DFT results

Compound; Symmetry; Functional; Computed energy gap for one spin direction [eV]
Ba3Ti2TaO9; P-3m1, #164; HSE06 hybrid DFT; 3.99